Calculated properties

- SrMg4Ir2 (P42/mnm): r²SCAN density of states at the Fermi energy including spin-orbit interaction 0.41 per eV per atom
- monoclinic BiTeS (C2/m): r²SCAN+rVV10 density of states at the Fermi energy including spin-orbit interaction 0.07 per eV per atom
- monoclinic FeIr$_{2}$ (Cm): r²SCAN density of states at the Fermi energy including spin-orbit interaction 0.70 per eV per atom, cohesive energy with SOC 5.90 eV atom⁻¹
- tetragonal CaSnSb$_{2}$ (I4/mcm): r²SCAN+rVV10 density of states at the Fermi energy including spin-orbit interaction 0.22 per eV per atom
- tetragonal Ba$_{2}$Au$_{5}$Ga$_{3}$ (P$\bar{4}$m2): r²SCAN density of states at the Fermi energy including spin-orbit interaction 0.33 per eV per atom
- cubic FeIr (Pm$\bar{3}$m): r²SCAN density of states at the Fermi energy including spin-orbit interaction 0.26 per eV per atom, cohesive energy with SOC 5.69 eV atom⁻¹
- monoclinic Y$_{3}$Au$_{3}$Zn$_{8}$ (C2/m): r²SCAN density of states at the Fermi energy including spin-orbit interaction 0.45 per eV per atom
- Sc4IrAu3 (P4/mmm): r²SCAN density of states at the Fermi energy including spin-orbit interaction 0.66 per eV per atom
- tetragonal Zr$_{4}$NiBi$_{2}$ (I4/mcm): r²SCAN density of states at the Fermi energy including spin-orbit interaction 0.88 per eV per atom
- hexagonal La$_{7}$Ir$_{3}$ (P6$_{3}$mc): r²SCAN density of states at the Fermi energy including spin-orbit interaction 1.00 per eV per atom, cohesive energy with SOC 5.23 eV atom⁻¹
- trigonal KCuOsBr$_{6}$ (P312): r²SCAN+rVV10 density of states at the Fermi energy including spin-orbit interaction 0.35 per eV per atom
- L21 Ir$_{2}$MnGa: r²SCAN density of states at the Fermi energy including spin-orbit interaction 0.46 per eV per atom
- orthorhombic YPt$_{2}$Zn$_{3}$ (Immm): r²SCAN density of states at the Fermi energy including spin-orbit interaction 0.35 per eV per atom, cohesive energy with SOC 3.81 eV atom⁻¹
- rhombohedral TaBS (R$\bar{3}$m): r²SCAN+rVV10 density of states at the Fermi energy including spin-orbit interaction 0.15 per eV per atom, cohesive energy with SOC 6.78 eV atom⁻¹
- La2Ir5P3 (Ibam): r²SCAN density of states at the Fermi energy including spin-orbit interaction 0.58 per eV per atom, cohesive energy with SOC 5.97 eV atom⁻¹
- tetragonal AgSb$_{2}$As (P4mm): r²SCAN density of states at the Fermi energy including spin-orbit interaction 0.36 per eV per atom
- hexagonal Hf$_{6}$NiAs$_{2}$ (P$\bar{6}$2m): r²SCAN density of states at the Fermi energy including spin-orbit interaction 0.58 per eV per atom
- hexagonal Ta$_{4}$C$_{2}$AsP (P$\bar{6}$m2): r²SCAN density of states at the Fermi energy including spin-orbit interaction 0.30 per eV per atom
- tetragonal Gd$_{3}$Ta$_{2}$N$_{6}$ (I4/mmm): r²SCAN density of states at the Fermi energy including spin-orbit interaction 0.12 per eV per atom
- Y6Cu5Au (Cmmm): r²SCAN density of states at the Fermi energy including spin-orbit interaction 0.55 per eV per atom
- monoclinic Ba$_{6}$IrSb$_{2}$ (P2$_{1}$/c): r²SCAN+rVV10 density of states at the Fermi energy including spin-orbit interaction 0.25 per eV per atom
- hexagonal LaAuCd (P$\bar{6}$2m): r²SCAN density of states at the Fermi energy including spin-orbit interaction 0.75 per eV per atom
- Ba2AuGa3Sn4 (P-4m2): r²SCAN density of states at the Fermi energy including spin-orbit interaction 0.31 per eV per atom
- cubic Pt$_{7}$Sn (Fm$\bar{3}$m): r²SCAN density of states at the Fermi energy including spin-orbit interaction 1.08 per eV per atom